When Hg on Cu's site in Cu2HgO4 (I41/a) (in equilibrium with the phases into which the crystal would decompose) is calculated with r2SCAN with HSE06 band edges, the formation energy with Fermi level in mid gap is 1.25 eV. When Sr_Ag in AgIn3P2Se2 (P-4m2, #115) (in the growth that favours it most) is calculated with r2SCAN+rVV10 with HSE06 band edges, the formation energy with Fermi level in mid gap is 1.06 eV. When Al_Mg in ordered CaMgGe0.5Si0.5 (P4mm, #99) (in the growth that favours it most) is calculated with r2SCAN with HSE06 band edges, the formation energy with Fermi level in mid gap is 0.14 eV. We ran r2SCAN with HSE06 band edges on Al_Sn in rutile tin dioxide (in the growth that favours it most) (remark: further charges may be stable) and found that its formation energy with Fermi level in mid gap is 1.76 eV. When Dy on Hf's site in 1T-HfS2 (P-3m1) (in the growth that favours it most) is calculated with r2SCAN+rVV10 with HSE06 band edges, the formation energy with Fermi level in mid gap is 0.91 eV. When C on O's site in scheelite-type CaMoO4 (I41/a) (in the growth that favours it most) is calculated with r2SCAN with HSE06 band edges (remark: further charges may be stable), the formation energy with Fermi level in mid gap is 3.63 eV. When N_Se in ordered Mg0.5Cd0.5Te0.5Se0.5 (R3m, #160) (in the growth that favours it most) is calculated with r2SCAN+rVV10 with HSE06 band edges, the formation energy with Fermi level in mid gap is 1.57 eV. We ran r2SCAN+rVV10 with HSE06 band edges on Mg_Ge in germanium monoxide (Pca21, #29) (in the growth that favours it most) and found that its formation energy with Fermi level in mid gap is 1.32 eV. When Cl_O in Y3InO6 (R-3, #148) (site 18f at 0.03 0.21 0.4, in the growth that favours it most) is calculated with r2SCAN with HSE06 band edges, the formation energy with Fermi level in mid gap is 1.13 eV. When Zr_Y in KBaYSi2O7 (P21/c, #14) (in the growth that favours it most) is calculated with r2SCAN with HSE06 band edges, the formation energy with Fermi level in mid gap is -0.91 eV. We ran r2SCAN with HSE06 band edges on Mn on Y's site in Y2(CN2)3 (R-3c) (in equilibrium with the phases into which the crystal would decompose) and found that its formation energy with Fermi level in mid gap is 1.83 eV. We ran r2SCAN with HSE06 band edges on Mg_Ta in Mg2TaN3 (C2/m, #12) (in the growth that favours it most) (remark: further charges may be stable) and found that its formation energy with Fermi level in mid gap is 1.34 eV. When H_i in fergusonite lanthanum niobate (C2/c, #15) (in the growth that favours it most) is calculated with r2SCAN with HSE06 band edges, the formation energy with Fermi level in mid gap is 0.47 eV. When Na_Ta in natrotantite (Na2Ta4O11) (site 6b at 0 0 0, in the growth that favours it most) is calculated with r2SCAN with HSE06 band edges (remark: further charges may be stable), the formation energy with Fermi level in mid gap is 3.32 eV. When interstitial Sr in tetragonal SrTiO3 (I4/mcm) (in the growth that favours it most) is calculated with r2SCAN with HSE06 band edges (remark: By its imaginary polar vibration the perfect crystal would distort at 0 K, and these numbers are for the undistorted form), the formation energy with Fermi level in mid gap is 3.47 eV. We ran r2SCAN with HSE06 band edges on Li_i in silver cobalt oxide (P63/mmc, #194) (in the growth that favours it most) (remark: further charges may be stable) and found that its formation energy with Fermi level in mid gap is 2.28 eV. We ran r2SCAN with HSE06 band edges on As on Ge's site in LiCa7Ge3H3 (Pnma) (site 4c at 0.39 0.25 0.42, in the growth that favours it most) and found that its formation energy with Fermi level in mid gap is -0.16 eV. We ran r2SCAN with HSE06 band edges on Sb_Te in paratellurite (tellurium dioxide) (in the growth that favours it most) and found that its formation energy with Fermi level in mid gap is 0.54 eV. When S on F's site in AcSF (P4/nmm) (in the growth that favours it most) is calculated with r2SCAN with HSE06 band edges (remark: further charges may be stable), the formation energy with Fermi level in mid gap is 1.55 eV. We ran r2SCAN+rVV10 with HSE06 band edges on Te_Se in AgGaTeSe (Cc, #9) (in the growth that favours it most) and found that its formation energy with Fermi level in mid gap is 0.03 eV. When S_P in CuIn2PS2 (I-4m2, #119) (in the growth that favours it most) is calculated with r2SCAN with HSE06 band edges, the formation energy with Fermi level in mid gap is -0.05 eV. We ran r2SCAN+rVV10 with HSE06 band edges on Mg on Cu's site in Cu6NbVTe8 (P-42m) (site 2f at 0.5 0 0.5, in the growth that favours it most) and found that its formation energy with Fermi level in mid gap is 1.21 eV. When Sb_Se in CsTeSe3 (P21/c, #14) (site 4e at 0.45 0.2 0.58, in the growth that favours it most) is calculated with r2SCAN+rVV10 with HSE06 band edges, the formation energy with Fermi level in mid gap is 0.88 eV. When As_Al in luzonite-type Ga0.75Al0.25As (in the growth that favours it most) is calculated with r2SCAN with HSE06 band edges, the formation energy with Fermi level in mid gap is 1.56 eV.